Simulation summary

OsOF4 in P212121 was studied in HSE, where its calculated minimum direct band gap equals 2.51 eV, its calculated E_g^SOC equals 2.55 eV and its calculated spin-orbit-corrected direct band-gap energy equals 2.55 eV. As₂CdCeO₈ in I4̄m2 was studied in HSE, where its calculated minimum direct band gap equals 3.36 eV, its calculated E_g^SOC equals 3.22 eV and its calculated spin-orbit-corrected direct band-gap energy equals 3.23 eV. Ba₃PtS₂ in Immm was studied in HSE, where its calculated minimum direct band gap equals 2.56 eV, its calculated E_g^SOC equals 2.44 eV and its calculated spin-orbit-corrected direct band-gap energy equals 2.44 eV. Within HSE, C₃La₂N₆ in C2/m is found to have a calculated minimum direct band gap of 3.83 eV and a calculated E_g^SOC of 3.80 eV.